DFT results

Task: estimate the DFT (r2SCAN) result for SnHgS2 in P3m1.
Answer: volume of the conventional unit cell (4 atoms) 111.4 Å³

Task: estimate the DFT (r2SCAN) result for Ta3WRu2 in P4/mmm.
Answer: volume of the conventional unit cell (Z = 1) 96.60 Å³ and volume per atom 16.10 Å³

Q: What does DFT (r2SCAN) give for Cu₃Mn₄ZrO₁₂ in Im-3, cubic?
A: The volume of the conventional unit cell (40 atoms) is 378.8 Å³.

Q: What does GFN1-xTB (tight binding) give for InAlPAs in R3m, rhombohedral?
A: The volume of the conventional unit cell (hexagonal axes) is 283.1 Å³ and the number of formula units Z is 3.

Task: estimate the SevenNet-l3i5 (machine-learned potential) result for Ti₂RuB₂ in P4/mbm, tetragonal.
Answer: volume of the conventional unit cell (Z = 2) 111.6 Å³

Task: estimate the DFT (r2SCAN) result for Nb₇Ni in I4/mmm, tetragonal.
Answer: volume of the conventional unit cell 273.7 Å³, number of atoms in the cell 16 and volume per atom 17.11 Å³

Q: What does DFT (r2SCAN) give for Mg₂SeS in P-4m2, tetragonal?
A: The volume of the conventional unit cell (4 atoms) is 97.72 Å³.

Q: What does DFT (r2SCAN) give for lithium hexafluoroaluminate in C2/m, monoclinic?
A: The volume of the conventional unit cell is 196.8 Å³ and the number of atoms in the cell is 20.

Q: What does DFT (r2SCAN) give for Pt₉In₂Ga in P4/mmm, tetragonal?
A: The volume of the conventional unit cell is 189.1 Å³, the number of formula units Z is 1 and the volume per atom is 15.76 Å³.

Q: What does DFT-PBEsol give for HfZr₃Se₈ in P-43m, cubic?
A: The volume of the conventional unit cell is 278.1 Å³, the number of formula units Z is 1 and the volume per atom is 23.17 Å³.

Q: What does DFT-PBE give for Fe₂CoIn in P4/mmm, tetragonal?
A: The volume of the conventional unit cell (Z = 1) is 54.72 Å³ and the volume per atom is 13.68 Å³.

Q: What does DFT (r2SCAN) give for KZr₄N₅ in R-3m, rhombohedral?
A: The volume of the conventional unit cell (hexagonal axes, 30 atoms) is 400.5 Å³ and the volume per atom is 13.35 Å³.

Q: What does rVV10 give for SnSTe in P6₃mc, hexagonal?
A: The volume of the conventional unit cell is 166.4 Å³, the number of formula units Z is 2 and the volume per atom is 27.74 Å³.

Task: estimate the WC result for HgZnSSe in P3m1, trigonal.
Answer: volume of the conventional unit cell 98.15 Å³ and number of atoms in the cell 4

Task: estimate the DFT (r2SCAN) result for CaGa4 in Fmmm.
Answer: volume of the conventional unit cell (Z = 4) 397.3 Å³

Q: What does DFT (r2SCAN) give for Zr₂N₂Te in P-3m1, trigonal?
A: The volume of the conventional unit cell (Z = 1) is 83.95 Å³.

Q: What does rSCAN give for LaAlF₆ in Fm-3m, cubic?
A: The volume of the conventional unit cell (Z = 4) is 562.6 Å³.

Q: What does DFT (r2SCAN) give for HfMo₂Mn in P1, triclinic?
A: The volume of the conventional unit cell is 1378 Å³ and the number of atoms in the cell is 80.

Task: estimate the hybrid DFT (HSE06) result for Cu2ZnSnS2TeSe in Cm.
Answer: volume of the conventional unit cell (16 atoms) 368.4 Å³ and volume per atom 23.02 Å³

Task: estimate the GFN1-xTB (tight binding) result for Pb3CdSe4 in I4/mmm.
Answer: volume of the conventional unit cell (16 atoms) 412.7 Å³

Q: What does r2SCANh give for Cu16WMo7O32 in I222?
A: The volume of the conventional unit cell is 1652 Å³ and the number of formula units Z is 2.

Q: What does DFT-PBEsol give for In₅Ga₂NAs₆ in R3m, rhombohedral?
A: The volume of the conventional unit cell (hexagonal axes, 42 atoms) is 1037 Å³.

Task: estimate the DFT (r2SCAN) result for manganese silicon nitride in I-42d, tetragonal.
Answer: volume of the conventional unit cell (Z = 4) 169.0 Å³

Task: estimate the BEEF-vdW result for AuCuIn₂ in P-6m2, hexagonal.
Answer: volume of the conventional unit cell (4 atoms) 85.12 Å³